Calculated properties

Compound	Space group	Case	Theory	Result
Zr0.486Ce0.514O2	No. 225	random solid solution	r2SCAN	V/N 12.4 Å³/atom
Ti-Co compound TiCo	No. 221	-3.6% strain along the [111] axis, no transverse cell relaxation	BEEF-vdW	density of electronic states g(E) within roughly 0.2 eV on either side of the Fermi level 1.004 states/eV per atom; average electron speed at the Fermi level 3.297 10⁵ m/s; spin polarisation in the vicinity of the Fermi level 34.71 %; MAE (positive for easy axis) 0.001 meV/atom; E_MCA/V (easy axis positive) 0.006 MJ/m³; mL (most magnetic element) 0.033 Bohr magnetons
Nb-Co-Cu compound NbCo2Cu	No. 123	using the NbRh2Cu cell parameters	SevenNet-0 (machine-learned potential)	minimum optical phonon frequency ω_min at the Γ point (imaginary modes negative) -40.91 cm-1
ThOSe	P4/nmm	-	r2SCAN	static relative permittivity 24.8